DFT results

At the DFT (r2SCAN) level, La₂AgSi [Amm2, no. 38] shows a colour CIELAB (L*) of 76, a colour CIELAB (a*) of 1, a colour CIELAB (b*) of 3 and a colour CIELAB (C*) of 3.
At the DFT (r2SCAN) level, LaNi₃Si₂ [P6₃/mmc, no. 194] shows an elastic constant (C11) of 207 GPa, an elastic constant (C12) of 153 GPa, an elastic constant (C13) of 75.1 GPa, an elastic constant (C33) of 207 GPa and an elastic constant (C44) of 54.0 GPa.
At the hybrid DFT (HSE06) level, DyAlCO [R-3m] (remark: 4f levels left out) shows a theoretical band gap of 2.61 eV.
At the r2SCAN+U level, MnScIrO₆ [P3̄1c, no. 163] shows a mean phonon frequency of 367 cm-1, a Debye temperature of the mean phonon frequency of 705 K, a widest phonon gap of 29 cm-1, a zero point energy of 68.3 meV/atom and an isochoric specific heat at 298 K of 0.439 J/(g K).